DFT results

formula; functional; Frohlich mass (hole) [m₀]; Fröhlich effective mass for electrons [m₀]
luzonite-type In0.25Ga0.75As; r²SCAN; 0.40; 0.042